Simulation summary

LiCd2IO6 in R-3 by r²SCAN with spin–orbit coupling => r2SCAN gap with the coupling 2.26 eV
Bi₂Ge₃Te₆ in R-3m by r²SCAN with spin–orbit coupling => r2SCAN gap with the coupling 0.06 eV; vs measured: band gap = 0.24 eV (0 K)
ThKRbBr₆ in P-31c by r²SCAN with spin–orbit coupling => r2SCAN gap with the coupling 4.37 eV
CdLi₂GeCl₆ in R3 by r²SCAN with spin–orbit coupling => r2SCAN gap with the coupling 3.47 eV
AuKH₂ in Pnma by r²SCAN with spin–orbit coupling => r2SCAN gap with the coupling 2.47 eV
CaInGaF6 in P312 by r²SCAN with spin–orbit coupling => r2SCAN gap with the coupling 4.12 eV
Ni2In-type Rb2S in P63/mmc by r²SCAN with spin–orbit coupling => r2SCAN gap with the coupling 2.77 eV
C7H12AgN5S3 in P-1 by r²SCAN with spin–orbit coupling => r2SCAN gap with the coupling 3.70 eV
KCsAsP₂ in Fmmm by r²SCAN with spin–orbit coupling => r2SCAN gap with the coupling 0.93 eV
CdNa₆Br₆Cl₂ in Fm-3m by r²SCAN with spin–orbit coupling => r2SCAN gap with the coupling 3.94 eV
Ba4Nb2O9 in P63/m by r²SCAN with spin–orbit coupling => r2SCAN gap with the coupling 4.12 eV
AgRbTeCl₆ in P312 by r²SCAN with spin–orbit coupling => r2SCAN gap with the coupling 2.35 eV